First-principles data

With HSE, we obtain for V<sub>O</sub> in CaCu<sub>2</sub>O<sub>4</sub> [I4<sub>1</sub>/a, No. 88] (remark: further charges may be stable) a transition level above valence band (+2/+1) of 0.02 eV, a transition level below conduction band (+2/+1) of 2.25 eV, a transition level above valence band (+1/0) of 2.12 eV and a transition level below conduction band (+1/0) of 0.15 eV.
With HSE, we obtain for Zr replacing La (Zr_La) in lanthanum copper tin selenide (La3CuSnSe7) [P63] a transition level above valence band (+1/0) of 1.67 eV, a transition level below conduction band (+1/0) of 0.51 eV, a transition level above valence band (0/-1) of 1.92 eV and a transition level below conduction band (0/-1) of 0.26 eV.
Calculations on Cu<sub>5</sub>ScO<sub>4</sub> [Pbcn, No. 60] with r²SCAN yield a density of 5.89 g/cm³, an energy above competing phases of 52 meV/atom and a cohesive energy of 4.78 eV/atom.
With PBE0, we obtain for Na<sub>2</sub>Ca<sub>11</sub>Mg<sub>21</sub>Pt<sub>2</sub>O<sub>36</sub> [Cm, No. 8] a calculated band gap of 2.73 eV.
With r²SCAN, we obtain for SrPtSn<sub>2</sub>Si [I4mm, No. 107] an interband ε2 (3 eV) of 17 and an interband ε2 (5 eV) of 6.0.
With HSE, we obtain for Cs4KLiGa2F12 [R-3m] an electronic permittivity of 2.15, a refractive index of 1.47, a birefringence of 0.006, a reflectance below the gap of 0.036 and an electronic polarisability of 23.3 Å³ per formula unit.
With GGA-PBEsol, we obtain for Sc<sub>5</sub>GaN<sub>6</sub> [C2/m, No. 12] a transverse speed of sound in a polycrystal of 5.476 km/s and an elastic Debye temperature of 814.2 K.
Calculations on BaCdAsI [R-3m, No. 166] with r²SCAN+rVV10 yield a nearest neighbours (Cd–As) of 2.79 Å, a nearest neighbours (Ba–As) of 3.34 Å and a nearest neighbours (Ba–I) of 3.38 Å.
With r²SCAN+rVV10, we obtain for Cs<sub>6</sub>Au<sub>3</sub>BrCl<sub>2</sub> [C2/m, No. 12] a volume of 44.4 Å³/atom.
Calculations on Hf<sub>3</sub>TaRu<sub>2</sub> [P4/mmm, No. 123] with r²SCAN yield a mean Bader charge (Hf) of 1.32 e, a mean Bader charge (Ta) of -0.75 e and a mean Bader charge (Ru) of -1.61 e.
Calculations on free holes in SrTi(AsO<sub>4</sub>)<sub>2</sub> [C2/m, No. 12] with HSE06+SOC yield a Seebeck coefficient at 300 K (doping 1e+18 per cm³) of 704 μV/K, a Seebeck coefficient at 300 K (doping 1e+19 per cm³) of 506 μV/K, a Seebeck coefficient at 300 K (doping 1e+20 per cm³) of 309 μV/K and a Seebeck coefficient at 300 K (doping 1e+21 per cm³) of 124 μV/K.
With r²SCAN+rVV10, we obtain for Ca<sub>4</sub>YAsS<sub>4</sub> [Immm, No. 71] a volume of 23.2 Å³/atom.
With r²SCAN, we obtain for Na<sub>5</sub>NpO<sub>6</sub> [C2/m, No. 12] (for T = 300 K) a lattice thermal conductivity within one 100 nm grain (a) of 2.1 W/(m K), a lattice thermal conductivity within one 100 nm grain (b) of 1.9 W/(m K) and a lattice thermal conductivity within one 100 nm grain (c) of 2.1 W/(m K).
With r²SCAN, we obtain for Co<sub>2</sub>NiSi [I-4m2, No. 119] a volume of 10.5 Å³/atom.
Calculations on free holes in Ag<sub>2</sub>CdSiS<sub>4</sub> [I-42m, No. 121] with HSE06+SOC yield a Seebeck coefficient at 300 K (doping 1e+18 per cm³) of 591 μV/K, a Seebeck coefficient at 300 K (doping 1e+19 per cm³) of 393 μV/K, a Seebeck coefficient at 300 K (doping 1e+20 per cm³) of 196 μV/K and a Seebeck coefficient at 300 K (doping 1e+21 per cm³) of 57 μV/K.
Calculations on Ti4AlGeC2 [P-6m2] with r²SCAN yield a mean Bader basin volume (Ti) of 9.7 Å³, a mean Bader basin volume (Al) of 22.5 Å³, a mean Bader basin volume (Ge) of 21.5 Å³ and a mean Bader basin volume (C) of 13.0 Å³.
With r²SCAN+rVV10, we obtain for RaSr<sub>3</sub>Cl<sub>8</sub> [I4/mmm, No. 139] a hole mass (in the ab plane) of 1.4 m_e and a hole mass (along c) of 1.3 m_e.
With r²SCAN, we obtain for Ba<sub>2</sub>PdAuAl<sub>4</sub> [Amm2, No. 38] an elastic constant (C44) of 17.9 GPa, an elastic constant (C55) of 21.8 GPa and an elastic constant (C66) of 49.1 GPa.
With r²SCAN+DMFT at 600 K with a fixed double counting, paramagnetic, we obtain for BaPd5Bi3 [Cmcm] a paramagnet's gap by DMFT of 0.0 eV, a mass enhancement by DMFT of 1.02, an electronic heat capacity coefficient γ by DMFT, per formula unit of 9.6 mJ/(mol K²), a largest instantaneous local moment along one axis by DMFT of 0.65 μB and a paramagnet's largest lasting local moment along one axis by DMFT of 0.02 μB.
With r²SCAN, we obtain for BaZrO<sub>3</sub> [I4/mcm, No. 140] a distance to the next valence band of 0.00 eV.
Calculations on LaRh<sub>3</sub>Si<sub>2</sub> [Imma, No. 74] with r²SCAN yield a density of 8.49 g/cm³, an energy above competing phases of -56 meV/atom, a cohesive energy of 6.05 eV/atom and a states at Fermi level of 0.16 per eV per atom.
Calculations on Zr2GaSb3 [P-4m2] (+3.6% shear strain between [100] and [001]) with rVV10 yield a density of states within about 0.2 eV of the Fermi level of 0.386 states/eV per atom.
With r²SCAN, we obtain for NbH [Cccm] a resistivity times mean free path along worst axis of 12.7 ×10⁻¹⁶ Ω m².
Calculations on KCdZnF<sub>6</sub> [P312, No. 149] with r²SCAN yield a net magnetic moment of 0.11 μB/atom.